| compound | space group | case | method | longest center-to-vertex distance in the Ga coordination polyhedron [Å] | mean transverse strain ε_trans [%] |
|---|---|---|---|---|---|
| Hg11Ga4P4Cl16 | No. 12 | -1% uniaxial deformation along [001] | DFT (LDA) | 2.189 | 0.519 |